DFT results

Ti2NiAl9 [P-1] by PBEsol+DMFT => γel 13.67 mJ/(mol K²)